Task: estimate the r2SCAN and r2SCAN+rVV10 result for InSbS (space group Cm, No. 8).
Answer: highest linear electro-optical (Pockels) coefficient 7.81 pm/V, largest EO figure of merit n³r 238 pm/V and maximum electro-optic figure of merit n³r/ε (ε along the field) 16.2 pm/V

Q: What does r2SCAN and r2SCAN+rVV10 give for Se (space group C222$_1$, No. 20)?
A: The highest linear electro-optical (Pockels) coefficient is 3.90 pm/V, the largest EO figure of merit n³r is 81.9 pm/V and the maximum electro-optic figure of merit n³r/ε (ε along the field) is 10.8 pm/V.